First-principles data

Within DFT-r2SCAN, ScGa2AlO6 (C2/c) (at 300 K) is found to have a 50% thermal conductivity accumulation frequency of 76 cm^-1 and a 90% thermal conductivity accumulation frequency of 211 cm^-1.

karrooite (magnesium dititanate) (at 300 K) was studied in DFT-r2SCAN, where its 50% thermal conductivity accumulation frequency equals 76 cm^-1 and its 90% thermal conductivity accumulation frequency equals 256 cm^-1.

Zr<sub>3</sub>WN<sub>6</sub> (No. 36) (at 300 K) was studied in DFT-r2SCAN, where its 50% thermal conductivity accumulation frequency equals 65 cm^-1 and its 90% thermal conductivity accumulation frequency equals 158 cm^-1.

Within DFT-r2SCAN, GaGeO<sub>3</sub> (No. 162) (at 600 K) is found to have a 50% thermal conductivity accumulation frequency of 64 cm^-1 and a 90% thermal conductivity accumulation frequency of 163 cm^-1.

CoFeCrO<sub>4</sub> (No. 74) (at 600 K) was studied in r²SCAN+U, where its 50% thermal conductivity accumulation frequency equals 79 cm^-1 and its 90% thermal conductivity accumulation frequency equals 239 cm^-1.

Within DFT-r2SCAN, CuV(PO4)2 (P21/m) (at 600 K) is found to have a 50% thermal conductivity accumulation frequency of 65 cm^-1 and a 90% thermal conductivity accumulation frequency of 251 cm^-1.

BaSrMg<sub>2</sub>Si<sub>2</sub> (No. 99) (at 600 K) was studied in DFT-r2SCAN, where its 50% thermal conductivity accumulation frequency equals 49 cm^-1 and its 90% thermal conductivity accumulation frequency equals 160 cm^-1.

Within DFT-r2SCAN, erbium selenite (No. 2) (at 300 K) is found to have a 50% thermal conductivity accumulation frequency of 37 cm^-1 and a 90% thermal conductivity accumulation frequency of 109 cm^-1.

Within DFT-r2SCAN, YMgGaS<sub>4</sub> (No. 74) (at 300 K) is found to have a 50% thermal conductivity accumulation frequency of 49 cm^-1 and a 90% thermal conductivity accumulation frequency of 126 cm^-1.

potassium calcium bromide (No. 62) (at 300 K) was studied in r²SCAN+rVV10, where its 50% thermal conductivity accumulation frequency equals 38 cm^-1 and its 90% thermal conductivity accumulation frequency equals 136 cm^-1.

6H-BaTcO<sub>3</sub> (at 300 K) was studied in DFT-r2SCAN, where its 50% thermal conductivity accumulation frequency equals 59 cm^-1 and its 90% thermal conductivity accumulation frequency equals 195 cm^-1.

Within r²SCAN+rVV10, BaCaAs<sub>2</sub> (No. 187) (at 600 K) is found to have a 50% thermal conductivity accumulation frequency of 53 cm^-1 and a 90% thermal conductivity accumulation frequency of 93 cm^-1.

Within DFT-r2SCAN, CaMgSe<sub>2</sub> (No. 166) (at 300 K) is found to have a 50% thermal conductivity accumulation frequency of 87 cm^-1 and a 90% thermal conductivity accumulation frequency of 149 cm^-1.

Within DFT-r2SCAN, BaGa<sub>4</sub>O<sub>7</sub> (No. 31) (at 300 K) is found to have a 50% thermal conductivity accumulation frequency of 53 cm^-1 and a 90% thermal conductivity accumulation frequency of 294 cm^-1.

AgS<sub>2</sub> (No. 12) (at 600 K) was studied in r²SCAN+rVV10, where its 50% thermal conductivity accumulation frequency equals 45 cm^-1 and its 90% thermal conductivity accumulation frequency equals 83 cm^-1.

Within DFT-r2SCAN, γ-calcium sulfate (No. 180) (at 600 K) is found to have a 50% thermal conductivity accumulation frequency of 61 cm^-1 and a 90% thermal conductivity accumulation frequency of 193 cm^-1.